Calculated properties

AgGa₅Se₄S₄ in P-42m, tetragonal / r2SCAN+rVV10 / formation energy per atom: -0.7 eV/atom
Ti₆Sn₂N in Fm-3m, cubic / r²SCAN / Ti 3d partial density of states at the Fermi level per eV per Ti atom: 0.65 / Sn 5s partial density of states at the Fermi level per eV per Sn atom: 0.004 / Sn 5p partial density of states at the Fermi level per eV per Sn atom: 0.070 / N 2p partial density of states at the Fermi level per eV per N atom: 0.024
Li₂B₆O₉F₂ in Cc, monoclinic / r²SCAN / volume per atom: 10 Å^3/atom
Mg₃Rh₂ZnIn₃ in P-62m, hexagonal / r²SCAN / L* (CIELAB colour): 81 / CIE 1976 a* coordinate: 6 / b* value: 3 / chroma in the CIE L*a*b* colour space: 7
YPt2Ga2 in I4/mmm / r²SCAN / electric field gradient Vzz at Y: 9.49 ×10²¹ V/m² / ηQ(Y): 0.00 / electric field gradient Vzz at Ga: -2.88 ×10²¹ V/m² / ηQ(Ga): 0.00 / magnitude of e²qQ/h at the Ga site: 11.9 MHz / Ga NQR frequency ν_NQR (highest line): 5.96 MHz
Mg₅S₄Te in I-4m2, tetragonal / PBE0-1/3 / C33: 63.79 GPa / C44: 26.50 GPa / VRH Poisson's ratio: 0.347 / polycrystalline P-wave velocity: 5.599 km/s / polycrystalline transverse sound velocity: 2.711 km/s / Debye temperature from elastic constants: 312.6 K
V5Zn in Cmmm / r²SCAN / electric field gradient Vzz at Zn: 2.74 ×10²¹ V/m² / ηQ(Zn): 0.82 / magnitude of e²qQ/h at the Zn site: 8.08 MHz / Zn NQR frequency ν_NQR (highest line): 2.20 MHz
Cs₂Ce₂NpS₆ in C2/m, monoclinic, recoil-free γ-ray resonance absorption by neptunium-237 / r2SCAN+rVV10 / δIS (Np, rel. to NpAl₂): -1 mm/s